Simulation summary

DFT-LDA predicts that zinc-blende CdS (F-43m) (remark: doubtful: it includes the strain energy of another functional's geometry) has a ΔE relative to the WZ phase of 0.93 meV per atom.